Simulation summary

[OFR2] NiAs-type titanium(II) telluride: cell volume (4 atoms) = 83.25 Å³
[DFT-PBEsol] cubic Cs4Sn3PbF12 (space group Im-3m): cell volume = 846.7 Å³, number of atoms in the cell = 40
[r2SCAN+rVV10] K6NbTlAs4 (space group Pnma): cell volume = 1476 Å³, number of formula units Z = 4, volume per atom = 30.74 Å³
[r2SCAN+D3(BJ)-ATM] hexagonal zinc telluride (ZnTe) (space group P6_3mc): cell volume (20 atoms) = 563.5 Å³
[r2SCANh] AgGaTeS (space group Cc): cell volume = 411.2 Å³, number of atoms in the cell = 16
[DFT-r2SCAN] BaRuTeO6 (space group P312): cell volume = 138.7 Å³, number of formula units Z = 1
[PBE+D3(BJ)] β-trisilicon tetranitride: cell volume = 147.6 Å³, number of formula units Z = 2, volume per atom = 10.54 Å³
[DFT-r2SCAN] Zr3Ni3Bi4 (space group I-43d): cell volume (40 atoms) = 807.2 Å³
[r2SCAN+rVV10] orthorhombic La7Ge2As5 (space group Cmmm): cell volume (28 atoms) = 810.0 Å³
[MACE-MPA-0 (machine-learned potential)] orthorhombic Ba3Al2Si2 (space group Immm): cell volume (14 atoms) = 438.8 Å³
[r2SCAN+U] trigonal RbNiCrF6 (space group P312): cell volume = 145.3 Å³, number of formula units Z = 1, volume per atom = 16.15 Å³
[DFT-HSE06] monoclinic Li2AcInSe3S (space group Cm): cell volume (16 atoms) = 388.1 Å³, volume per atom = 24.26 Å³
[DFT-r2SCAN] Y3AgAu2Zn2In (space group Amm2): cell volume (Z = 2) = 384.8 Å³
[DFT-r2SCAN] tetragonal SrNi3O4 (space group P4/mmm): cell volume = 104.1 Å³, number of formula units Z = 1
[DFT-PBE] C54 titanium digermanide (space group Fddd): cell volume (24 atoms) = 387.8 Å³
[PET-MAD-S 1.6 (machine-learned potential)] TiSeTe (space group P3m1): cell volume (Z = 1) = 77.12 Å³
[r2SCAN+rVV10] Bi2GaSnTe6 (space group P21/m): cell volume (Z = 4) = 1339 Å³
[DFT-PBEsol] trigonal AlCo5Ni4 (space group P3m1): cell volume = 106.6 Å³, number of atoms in the cell = 10, volume per atom = 10.66 Å³
[PET-OMat-S (machine-learned potential)] monoclinic GaAl2BN4 (space group P2/m): cell volume (Z = 1) = 67.14 Å³
[rMS-RPBEl] infinite-layer CaFeO2 (space group P4/mmm): cell volume = 50.36 Å³, number of atoms in the cell = 4, volume per atom = 12.59 Å³
[r2SCAN+SOC] HfAgGa (space group Amm2): cell volume = 106.8 Å³, number of formula units Z = 2
[PET-OMat-S+D3(BJ) (machine-learned potential)] trigonal MoSiGe (space group P3_212): cell volume (9 atoms) = 125.6 Å³
[DFT-HSE06] rhombohedral CaZn2Ga (space group R-3m): cell volume (hexagonal axes) = 258.5 Å³, number of atoms in the cell = 12, volume per atom = 21.54 Å³
[DFT-HSE06] monoclinic Ca2LaNbO6 (space group C2/m): cell volume = 284.5 Å³, number of formula units Z = 2, volume per atom = 14.23 Å³